## Zr2Ru5AlSi2 (P4/mbm)
r²SCAN results
shear modulus: 109 GPa
Young's modulus: 281 GPa
Poisson ratio: 0.28
density: 8.55 g/cm³
hydrostatic bulk modulus: 215 GPa
universal anisotropy index: 0.10

## Mg3AgAl3Ge2 (P-62m)
r²SCAN results
shear modulus: 39.2 GPa
Young's modulus: 100 GPa
Poisson ratio: 0.28
density: 4.14 g/cm³
hydrostatic bulk modulus: 74.6 GPa
universal anisotropy index: 0.18

## C22H12N6NiS4 (P-1)
r²SCAN+rVV10 results
shear modulus: 5.7 GPa
Young's modulus: 15.1 GPa
Poisson ratio: 0.34
density: 1.72 g/cm³
hydrostatic bulk modulus: 13.5 GPa
universal anisotropy index: 8.5

## Sc2AlSe (Cmcm)
r²SCAN results
shear modulus: 45 GPa
Young's modulus: 113 GPa